## HfNbVTe6 (space group P3m1)
rev-vdW-DF2 results
cell volume: 242.1 Å³
number of atoms in the cell: 9
volume per atom: 26.90 Å³

## SnO (space group Fm-3m)
PBE results
cell volume: 134.1 Å³
number of atoms in the cell: 8